DFT results

[r²SCAN] CaAu2Zn2 [I4/mmm]: average net Bader charge per Ca atom = 1.49 e, average net Bader charge per Au atom = -0.93 e, average net Bader charge per Zn atom = 0.18 e
[r²SCAN] MoSi2-type Ti2Zn [I4/mmm]: avg. Bader vol. (Ti) = 13.6 Å³, avg. Bader vol. (Zn) = 19.5 Å³
[GGA-PBEsol] EuCo4P3 [P4/mmm], on the lattice of EuCu4P3: aggregate shear-wave velocity V_S = 2.778 km s⁻¹, Debye temperature derived from elastic moduli = 374.7 K
[r²SCAN] Rb3Pa2UN6 [C2/m]: valence band effective density of states N_v at 300 K = 1.5e+21 per cm³, VB1–VB2 splitting in the spin channel of the VBM = 1.13 eV, separation of the valence-band edges of the two spin channels = 1.12 eV
[PET-MAD-S 1.6 (machine-learned potential)] KGaSnS4 [I-4]: frequency of the lowest Γ-point optical mode (negative values denote imaginary frequencies) = 73.95 cm-1
[r²SCAN + SOC] RbLi(BH4)2 [Cmc21], electrons: 900 K Seebeck coefficient when doped to 1e+18 carriers per cubic centimeter = -585 μV K⁻¹, 900 K Seebeck coefficient when doped to 1e+19 carriers per cubic centimeter = -388 μV K⁻¹, 900 K Seebeck coefficient when doped to 1e+20 carriers per cubic centimeter = -198 μV K⁻¹, 900 K Seebeck coefficient when doped to 1e+21 carriers per cubic centimeter = -58 μV K⁻¹
[MACE-MPA-0 (machine-learned potential)] CuMnZrS4 [Imma], N substituting for S (next to 1 Cu, 1 Mn and 2 Zr), 1 in 16: substitution energy E_sub = 1.06 eV
[r²SCAN] MgZn7S6Se2 [P3m1]: formation energy from the elements = -1.03 eV atom⁻¹
[HSE06+BSE] 3C-SiC [F-43m], +1% biaxial strain in the (111) plane: index of refraction n at a wavelength of 589 nm accounting for electron-hole attraction = 2.768; vs measured: unstrained SiC (3C, F-43m): refractive index = 2.55 (300 K, infrared)
[r²SCAN+U] Rb2AgPu3O12 [R-3m]: electric field gradient V_zz at Rb = 1.31 ×10²¹ V/m², Rb quadrupolar asymmetry parameter η_Q = 0.00, magnitude of the Rb quadrupole coupling constant = 4.23 MHz, highest Rb NQR frequency = 2.11 MHz, electric field gradient V_zz at Ag = 6.63 ×10²¹ V/m², Ag quadrupolar asymmetry parameter η_Q = 0.00
[r²SCAN] BaSrPd2P2 [P-3m1]: plasma frequency = 4.58 eV, root mean square (RMS) electron velocity on the Fermi surface = 6.12 ×10⁵ m/s, λ × ρ_0 = 18.1 ×10⁻¹⁶ Ω m², minimum plasma frequency = 0.81 eV, maximum plasma frequency = 5.58 eV, ρ_0λ along the best axis = 12.4 ×10⁻¹⁶ Ω m²
[r²SCAN] RbC2O2 [C2/m]: electric field gradient V_zz at O = -12.9 ×10²¹ V/m², O quadrupolar asymmetry parameter η_Q = 0.55, magnitude of the O quadrupole coupling constant = 7.97 MHz, highest O NQR frequency = 2.27 MHz
[HSE12s] Sr3MnFeO7 [Cmcm] (remark: not the ground state): net magnetization = 0.58 μB per atom
[r²SCAN] Zr3CuO (010) [Cmcm]: WF = 3.63 eV
[GGA-PBEsol] half-Heusler LiZnAs [F-43m]: atomic volume = 17.0 Å³/atom
[WC] Mg2Zr2Cd [I4/mmm]: electronic density of states near the Fermi level (within about 0.2 eV) = 0.917 states/eV per atom